Computed values

We ran LDA on lithium zinc thiophosphate (space group No. 82) and found that its cell volume is 277.8 Å³ and its number of atoms in the cell is 14.

We ran LAK on Al2Zn11Mg10Si21P44 (space group No. 5) and found that its cell volume is 7132 Å³, its number of atoms in the cell is 352 and its volume per atom is 20.26 Å³.

We ran HSE on Te3O8 (space group C2) and found that its cell volume (44 atoms) is 595.8 Å³.

We ran HSE on SnSrN2 (space group No. 166) and found that its cell volume (hexagonal axes, 12 atoms) is 170.9 Å³ and its volume per atom is 14.24 Å³.

When Pb2CO3F2 (space group No. 8) is calculated with r²SCAN+rVV10, the cell volume is 229.3 Å³ and the number of formula units Z is 2.

We ran r²SCAN+U on Ti2Co3Li4O9 (space group No. 12) and found that its cell volume is 323.3 Å³ and its number of formula units Z is 2.

We ran HSE on CuSrBaSb2 (space group No. 36) and found that its cell volume is 664.7 Å³ and its number of atoms in the cell is 20.

When Y4AsTe3 (space group Cmmm) is calculated with GGA-PBEsol, the cell volume is 434.2 Å³ and the number of atoms in the cell is 16.

When ScInGe2O7 (space group No. 5) is calculated with MACE-MPA-0+D3(BJ) (machine-learned potential), the cell volume is 284.8 Å³ and the number of formula units Z is 2.

We ran r²SCAN+U on VTiMnO4 (space group No. 91) and found that its cell volume (28 atoms) is 316.1 Å³.

When Cu2AgSe2 (space group No. 115) is calculated with r²SCAN+rVV10, the cell volume is 99.35 Å³ and the number of formula units Z is 1.

When KLiO (space group I4/mmm) is calculated with MACE-MPA-0 (machine-learned potential), the cell volume (24 atoms) is 492.6 Å³ and the volume per atom is 20.52 Å³.

When Mg2C2O3S3 (space group No. 5) is calculated with RPBE, the cell volume (Z = 2) is 391.8 Å³ and the volume per atom is 19.59 Å³.

When NpAgBa2S5 (space group No. 36) is calculated with r²SCAN+rVV10, the cell volume (36 atoms) is 937.4 Å³.

When Fe2LiSi (space group No. 225) is calculated with WC, the cell volume (Z = 4) is 165.4 Å³.

When TaCu3 (space group Fm-3m) is calculated with GGA-PBEsol, the cell volume is 205.9 Å³, the number of formula units Z is 4 and the volume per atom is 12.87 Å³.